r²SCAN gives Ca<sub>3</sub>Ga<sub>5</sub> in #63 a unit cell volume (32 atoms) of 708.5 Å³.